Calculations on monoclinic RbMnVCl₆ (C2, no. 5) with r²SCAN+U+rVV10 yield a mh* along b of 6.2 m_0, a mh at 4° to [100] of 11 m_0 and a m* of holes at 4° from the normal to (001) of 45 m_0.
Calculations on monoclinic K₂BaThO₄ (P2/m, no. 10) with r²SCAN yield an effective mass of holes at 10° to the c-axis of 1.1 m_0, a mh* along b of 7.3 m_0 and a hole effective mass at 10° from the normal to the bc plane of 14 m_0.
Calculations on trigonal CsYW₂O₈ (P3̄m1, no. 164) with r²SCAN yield a valence-band hole effective mass within the ab plane of 4.6 m_0 and a hole effective mass along the c axis of 4.2 m_0.
Calculations on Li2SrCrN3 (Pbca) with r²SCAN yield a mh* along b of 1.9 m_0, a mh* (∥ a) of 3.5 m_0 and a hole effective mass along the c axis of 8.4 m_0.